DFT results

orthorhombic Hf2FeB2 (Cmmm, no. 65) by DFT (r2SCAN) => volume of the unit cell (10 atoms) 123.4 Å³
tetragonal Pb3SnTe4 (P4/mmm, no. 123) by mBEEF => volume of the unit cell 269.6 Å³, number of formula units Z 1